Calculations on tetragonal Li₂PrDyO₂Se₂ [P4mm] with r2SCAN yield a ΔE to next CB of 0.31 eV, an effective mass of holes of 0.78 m_e, a valence band DOS mass of 3.8 m_e and a VB effective density of states at room temperature of 1.9e+20 cm^-3.